Simulation summary

Task: estimate the HSE result for the calcium tantalum oxide Ca4Ta6O19 in I23.
Answer: computed band-gap energy 4.33 eV